First-principles data

crystal	space group	system	functional	remark	result
KNpS3	Pm-3m	-	r²SCAN+rVV10	-	Bader volume averaged over K sites 22.8 Å³; Bader volume averaged over Np sites 17.9 Å³; Bader volume averaged over S sites 32.0 Å³
Sr2HgWO6	P2_1/c	-	SCAN	-	mean atomic volume 14.1 A^3/atom
Ag2CdSiSe4	I-42m	-	r2SCAN	-	mean atomic volume 25.7 A^3/atom
Y2PdPt	Pmn21	-	r2SCAN	-	bulk modulus B 100 GPa
HfTaMo2	P4/mmm	-	r2SCAN	-	nearest-neighbour bond length d(Ta–Mo) 2.78 Å; nearest-neighbour bond length d(Hf–Mo) 2.87 Å
a-ZrO2/largely disordered BaMo interface, interfacial oxygen 2 nm⁻²	-	-	r²SCAN with HSE06 band edges	a learned potential made the glass; doubtful	Φ_Bp 4.482 eV
Ba3InZr2O9	P-3m1	-	r2SCAN	-	Ba 5d projected DOS at the Fermi level (states/eV per Ba atom) 0.033; In 5s projected DOS at the Fermi level (states/eV per In atom) 0.001; In 5p projected DOS at the Fermi level (states/eV per In atom) 0.009; Zr 4d projected DOS at the Fermi level (states/eV per Zr atom) 0.011; O 2p projected DOS at the Fermi level (states/eV per O atom) 0.77
Mg2PdSi	P6_3/mmc	-	r2SCAN	-	mean atomic volume 17.1 A^3/atom
InGaB2As4	Amm2	-	r2SCAN	-	D_calc 5.467 g/cm^3; mean nearest-neighbor separation 2.241 Å; unit cell dimension a 3.709 Å; cell length b 7.442 Å; unit-cell edge length c 11.13 Å; avg. 1NN shell distance (As site) 2.303 Å
LuCoSi	P4/nmm	-	PBEsol	-	frequency of the lowest Γ-point optical mode (negative values denote imaginary frequencies) 100.5 cm-1
α-Ti	P63/mmc	dilute Sr solute	r2SCAN	it replaces Ti	solution enthalpy referenced to the pure solute element 3.29 eV; solution enthalpy at the solid solubility limit 3.29 eV; volume change of the host lattice 14.7 Å³ per solute atom; vacancy–solute binding energy at the most strongly binding neighbor site 1.22 eV
La2MgIr2Al	Ibam	-	r2SCAN	-	shear modulus of elasticity 22.4 GPa; elastic modulus 61.6 GPa; Poisson's ratio σ 0.37; D_calc 8.96 g/cm^3; hydrostatic bulk modulus 79.2 GPa; universal anisotropy 1.1
PrAgPb	P6_3mc	valence-band holes	HSE06	-	Seebeck coefficient (1e+18 cm⁻³ doping, 600 K) -25 μV K⁻¹; Seebeck coefficient (1e+19 cm⁻³ doping, 600 K) -25 μV K⁻¹; Seebeck coefficient (1e+20 cm⁻³ doping, 600 K) -20 μV K⁻¹; Seebeck coefficient (1e+21 cm⁻³ doping, 600 K) 19 μV K⁻¹
K3In2Br5	I4/mmm	-	BLYP	-	Debye temperature (elastic) 154.8 K
UCoC2	P4/nmm	-	PBEsol, Reuss's bound at 300 K	-	bulk modulus in the Reuss approximation at room temperature calculated with the PBEsol functional 267.7 GPa
Sr3Mg4In4	Immm	-	r2SCAN	-	E_form -0.39 eV/atom
monoclinic ZrO2	P21/c	Ge on Zr's site next to Hf on Zr's site	r2SCAN	-	(+1/0) defect level above the top of the valence band 0.05 eV; (0/-2) defect level above the top of the valence band 3.03 eV
Cu8InSn2	C2/m	-	r2SCAN	-	frequency of the lowest Γ-point optical mode (negative values denote imaginary frequencies) 59.88 cm-1
Ca7Pt2Ag2	Imm2	-	r2SCAN	-	L* (CIELAB colour) 84; a* 0.00; CIE 1976 b* coordinate 19; CIELAB chroma C* 19
Rb3AcBi2O6	P-3m1	-	r2SCAN	-	number of electrons in occupied 6d states per Ac atom 1.3; mean energy of the filled actinium 6d states measured from the valence band edge -1.88 eV; number of electrons in occupied 5f states per Ac atom 0.6; mean energy of the filled actinium 5f states measured from the valence band edge -1.29 eV; number of electrons in occupied 2p states per O atom 5.0; mean energy of the filled oxygen 2p states measured from the valence band edge -1.29 eV
Zn2Co3O8	P6_3mc	-	r²SCAN+U	-	mean atomic volume 9.8 A^3/atom
Pd6In3HfGa2	Cmmm	-	r²SCAN+SOC	-	DOS within ~0.4 eV of E_F 0.316 states/eV per atom; ΔH_mix relative to Pd2InHf (P4/mmm) and Pd2InGa (P4/mmm) -21.43 meV per atom
KHgAs	P63/mmc	electrons	HSE06 + SOC	-	largest ratio of power factor to scattering time at room temperature 5.3 ×10¹⁰ W/(m K² s); largest ratio of power factor to scattering time at 600 K 15 ×10¹⁰ W/(m K² s); largest ratio of power factor to scattering time at 900 K 23 ×10¹⁰ W/(m K² s)
ZrNi15In4	P4/mmm	-	r2SCAN	-	on-site magnetic moment m_Zr -0.04 Bohr magnetons